Computed values

| Formula | Space group | Method | Result |
|---|---|---|---|
| ThZn2 | P6/mmm | r2SCAN meta-GGA | states at the Fermi level 1.08 per eV per atom |
| ZnNi9Nb2 | P4/mmm, no. 123 | r2SCAN meta-GGA | reflectance (450 nm) 64 %; reflectance (550 nm) 64 %; reflectance (633 nm) 64 %; reflectance (650 nm) 63 % |
| Pd3W | Fmmm, no. 69 | r2SCAN meta-GGA | lattice constant a 5.448 Å; lattice constant b 5.454 Å; lattice constant c 7.990 Å; density 14.07 g/cm³; mean distance to the nearest neighbour 2.724 Å; mean distance from Pd to its 12 nearest neighbours 2.759 Å |
| Cs2Mo3O12Se | P63, no. 173 | r2SCAN meta-GGA | gap slope with pressure -12.0 meV/GPa; calculated gap slope with log volume 0.43 eV; calculated least direct gap slope with log volume 0.42 eV; hydrostatic bulk modulus 36.0 GPa |